| Formula | Symmetry | Method | Result |
|---|---|---|---|
| Tl₂Ni₃PtS₆ | P-3m1, trigonal | r²SCAN | NN Ni–S separation 2.21 Å; NN Pt–S separation 2.38 Å; NN Tl–Ni separation 2.98 Å |
| V₂Ni | P4₂/mnm, tetragonal | r²SCAN | cell volume per atom 12.2 Å³/atom |